1. melt-quenched amorphous Se0.55Ge0.28Te0.17: r²SCAN (remark: a learned potential made the glass) static dielectric constant 10.790
2. SrAu2AgAl2 (P-3m1): r²SCAN volume per atom 21.2 Å³/atom